Calculated properties

MACE-MPA-0 (machine-learned potential) run on Ca2MgTe3 (space group Cc, no. 9) finished: unit cell volume (Z = 4) = 990.7 Å³, volume per atom = 41.28 Å³
r2SCAN+rVV10 run on AgIn3As2Te2 (space group P-4m2) finished: unit cell volume (Z = 1) = 245.4 Å³
r²SCAN run on ZnGa5 (space group Cmmm, no. 65) finished: unit cell volume (Z = 2) = 206.6 Å³
r²SCAN run on SrTi2B2O7 (space group R32, no. 155) finished: unit cell volume (hexagonal axes, 36 atoms) = 570.5 Å³, volume per atom = 15.85 Å³
GGA-PBEsol run on Mn2Cr3GaS8 (space group R-3m) (remark: not the ground state) finished: unit cell volume (hexagonal axes, 42 atoms) = 750.4 Å³, volume per atom = 17.87 Å³
PET-OMAD-S (machine-learned potential) run on BaMgW2O8 (space group I-4m2) finished: unit cell volume (Z = 2) = 387.7 Å³
MS0 run on Pt2Ag (space group P-3m1, no. 164) finished: unit cell volume = 45.67 Å³, number of formula units Z = 1, volume per atom = 15.22 Å³
r2SCAN+rVV10 run on TcI3Br (space group P21/m, no. 11) finished: unit cell volume = 334.3 Å³, number of formula units Z = 2
HSE run on Ag2CdGeS4 (space group I-42m, no. 121) finished: unit cell volume (Z = 2) = 372.2 Å³
rev-vdW-DF2 run on AuAl (space group P-6m2, no. 187) finished: unit cell volume = 37.52 Å³, number of atoms in the cell = 2
r²SCAN run on Ti2MoSb2 (space group I4/mmm, no. 139) finished: unit cell volume = 212.6 Å³, number of atoms in the cell = 10, volume per atom = 21.26 Å³
PET-MAD-S 1.6 (machine-learned potential) run on La2O3 (space group R-3c, no. 167) finished: unit cell volume (hexagonal axes, 30 atoms) = 526.0 Å³, volume per atom = 17.53 Å³
r2SCAN+U run on Ca2NiPaO6 (space group C2/m, no. 12) finished: unit cell volume (20 atoms) = 257.2 Å³
rigid-ion Morse (force field) run on SrSiO3 (space group R-3, no. 148) finished: unit cell volume (hexagonal axes) = 367.0 Å³, number of atoms in the cell = 30
r²SCAN run on Y3SnTe2 (space group C2/c) finished: unit cell volume = 716.4 Å³, number of formula units Z = 4
GGA-PBEsol run on Ti8Pb3Ge (space group Imm2, no. 44) finished: unit cell volume (24 atoms) = 425.1 Å³, volume per atom = 17.71 Å³
SevenNet-l3i5 (machine-learned potential) run on Sc3TiO (space group Pm-3m, no. 221) (remark: not the ground state) finished: unit cell volume (5 atoms) = 89.58 Å³
r²SCAN run on Sc2MnB2 (space group P4/mbm, no. 127) finished: unit cell volume = 133.0 Å³, number of atoms in the cell = 10
r2SCAN+rVV10 run on Sn2GeTeSe2 (space group Pnma, no. 62) finished: unit cell volume (Z = 4) = 666.5 Å³
r2SCAN+D4 run on wurtzite AlAs (space group P63mc, no. 186) finished: unit cell volume = 90.63 Å³, number of atoms in the cell = 4
r2SCAN+rVV10 run on PbCdTe2 (space group P3m1, no. 156) finished: unit cell volume (Z = 2) = 271.0 Å³
GGA-PBEsol run on MgTl2SeSTe2 (space group P1) finished: unit cell volume = 218.6 Å³, number of formula units Z = 1
MACE-MPA-0 (machine-learned potential) run on NaTbO2 (space group R-3m, no. 166) finished: unit cell volume (hexagonal axes) = 173.3 Å³, number of formula units Z = 3, volume per atom = 14.44 Å³
GGA-PBEsol run on TiTaNbC3 (space group I4mm, no. 107) finished: unit cell volume = 128.0 Å³, number of atoms in the cell = 12
r²SCAN run on Rb2Os2O9 (space group R-3m) finished: unit cell volume (hexagonal axes) = 803.8 Å³, number of atoms in the cell = 39, volume per atom = 20.61 Å³
r²SCAN run on Tl3SeF (space group R3c, no. 161) finished: unit cell volume (hexagonal axes, 30 atoms) = 860.1 Å³, volume per atom = 28.67 Å³
MACE-MPA-0 (machine-learned potential) run on CsRbThSrS4 (space group P2/m, no. 10) finished: unit cell volume = 257.3 Å³, number of atoms in the cell = 8
r2SCAN+rVV10 run on Zr2SnS3Se3 (space group P3m1, no. 156) finished: unit cell volume (9 atoms) = 218.1 Å³
revPBE run on rock salt MgSe finished: unit cell volume = 170.9 Å³, number of atoms in the cell = 8, volume per atom = 21.37 Å³
HSE run on Mg2AlTaN4 (space group P2/m, no. 10) finished: unit cell volume = 78.72 Å³, number of formula units Z = 1
SCAN+rVV10 run on Nb3WSn2 (space group Amm2) finished: unit cell volume (Z = 2) = 220.0 Å³
WC run on Ba2Sr2SSe3 (space group Pmmm, no. 47) finished: unit cell volume (8 atoms) = 255.8 Å³